DFT results

Compound  Symmetry  Method  Result
AgGaS2  P3m1  PBEsol  volume of the unit cell (4 atoms) 73.36 Å³
Pb2LaNbO6  I4/m, tetragonal  r2SCAN  volume of the unit cell (Z = 2) 307.3 Å³
CdSc4Ir2  R-3m, rhombohedral  rMS-RPBEl  volume of the unit cell (hexagonal axes) 421.8 Å³; number of atoms in the cell 21; volume per atom 20.09 Å³
ZrAuCuAl  F-43m, cubic  PBEsol  volume of the unit cell 261.7 Å³; number of atoms in the cell 16